DFT results

[rev-vdW-DF2] RhMnSe4 in P2/m, sheet, 2 layers (remark: doubtful: this method may have relaxed the cell to another structure than the given one): energy of cleavage = 0.49 J/m^2
[r2SCAN+D3(BJ)] Ti2Pt3Se10 in C2/m, sheet, 1 layer: energy of cleavage = 0.42 J/m^2
[r2SCAN+D3(BJ)] NbMo2S2Se4 in No. 8, two-dimensional structure, layer number N = 1: energy of cleavage = 0.49 J/m^2
[HSE06+D3] Li2HfCl6 in No. 148, two-dimensional structure, 2-layer slab: energy of cleavage = 0.16 J/m^2